First-principles data

We ran r2SCAN+D4 on Na2Ti2As2O in I4/mmm (remark: in its own antiferromagnetic order) and found that its total magnetic moment is 0.00 μB per formula unit.
When rhombohedral Sc$_{4}$Ni$_{3}$Sn$_{4}$ in R3 is calculated with r2SCAN meta-GGA, the net moment is 0.00 μB/formula unit.
When tetragonal LuBe$_{2}$Si$_{2}$ in I4/mmm is calculated with r2SCAN meta-GGA, the total spin moment per formula unit is 0.00 μB.
When Mn3Si6O16 in P-1 is calculated with r2SCAN+U+rVV10, the magnetic moment is 0.00 μB per formula unit.
We ran GGA-PBE on cubic KMnCrF$_{6}$ in F$\bar{4}$3m and found that its magnetic moment per formula unit is 0.00 μB.
When triclinic CaSi$_{4}$O$_{9}$ in P$\bar{1}$ is calculated with r2SCAN meta-GGA, the net magnetic moment is 0.00 μB/formula unit.
We ran r2SCAN meta-GGA on orthorhombic MnSeI in Pmmn and found that its magnetic moment is 4.00 μB/formula unit.
We ran HSE06 hybrid DFT on InGa2AlO6 in Cm and found that its net moment per formula unit is 0.00 μB.
When ilmenite-type ZnSiO3 in R-3 is calculated with HSE06 hybrid DFT, the total spin moment is 0.00 μB/formula unit.
When hexagonal LaOs in P6$_{3}$/mmc is calculated with DFT-LDA, the total spin moment is 0.00 μB/formula unit.
When gadolinium orthoferrite (GdFeO3) is calculated with GGA-PBE, the net magnetic moment is 0.00 μB per formula unit.
When tetragonal Ba$_{4}$XeF$_{14}$ in I4 is calculated with HSE06 hybrid DFT, the total spin moment is 0.00 μB per formula unit.
When trigonal Ba$_{24}$HgHf$_{5}$O$_{36}$ in P$\bar{3}$ is calculated with r2SCAN0 (remark: the magnetic order is undecided), the magnetic moment is 2.00 μB per formula unit.
When monoclinic Th$_{2}$Ru in C2/m is calculated with r2SCAN meta-GGA, the total spin moment is 0.00 μB/formula unit.
We ran r2SCAN meta-GGA on monoclinic Be$_{2}$GeSiP$_{4}$ in Pc and found that its net moment per formula unit is 0.00 μB.
When monoclinic MnCoLiAu$_{6}$ in Cm is calculated with GGA-PBEsol (remark: another spin order may be lower), the total magnetization per formula unit is 5.92 μB.
When cubic Rb$_{2}$CoCl$_{6}$ in Fm$\bar{3}$m is calculated with r2SCAN+U (remark: the magnetic order is undecided), the total magnetization per formula unit is 1.00 μB.
When orthorhombic Co$_{2}$Br$_{3}$Cl in Pmm2 is calculated with r2SCAN+U+rVV10, the net magnetic moment is 0.00 μB/formula unit.
When hexagonal AcAg$_{3}$Sc$_{2}$O$_{6}$ in P6$_{3}$/mcm is calculated with r2SCAN meta-GGA, the total spin moment per formula unit is 0.00 μB.
We ran r2SCAN+rVV10 on rhombohedral tin disulfide in R$\bar{3}$m and found that its total spin moment is 0.00 μB/formula unit.
We ran r2SCAN meta-GGA on rhombohedral Mg$_{3}$PN in R$\bar{3}$c and found that its total magnetic moment is 0.00 μB per formula unit.
We ran r2SCAN meta-GGA on hexagonal WMo$_{3}$N$_{6}$ in P6$_{3}$/mcm and found that its total spin moment is 0.00 μB per formula unit.
We ran r2SCAN+rVV10 on monoclinic Eu$_{2}$GeSe$_{4}$ in P2$_{1}$ and found that its net magnetic moment is 14.0 μB per formula unit.
When orthorhombic Li$_{2}$InNiF$_{8}$ in Cmmm is calculated with LDA+U (remark: another spin order may be lower), the magnetic moment per formula unit is 3.0 μB.